First-principles data

When a MoO$_3$/Cu$_2$WS$_4$ van der Waals heterostructure is calculated with HSE06 with r²SCAN's spin-orbit shift (remark: unreliable, as it has next to no gap), the calculated lower sheet's gap is 2.48 eV and the calculated upper sheet's gap is 3.04 eV. When K$_2$LaBiTe$_4$ (P2/m) (at 300 K) is calculated with r²SCAN+rVV10, the frequency below which heat is carried in 100 nm grains (50%) is 40 cm-1 and the frequency below which heat is carried in 100 nm grains (90%) is 98 cm-1. When Cu on Al's site in CuAlTeS (Cc) is calculated with HSE06, the transition level above valence band (0/-1) is 0.29 eV, the transition level below conduction band (0/-1) is 2.19 eV, the transition level above valence band (-1/-2) is 1.04 eV and the transition level below conduction band (-1/-2) is 1.44 eV. When Sr2RhPdBi4 (Amm2) is calculated with r²SCAN+rVV10, the permittivity at 633 nm (ε1) is -2.4 and the permittivity at 633 nm (ε2) is 13.